Measured properties

TiN (Fm-3m, Z = 4) by measurement -> conventional cell volume 76.71 Å³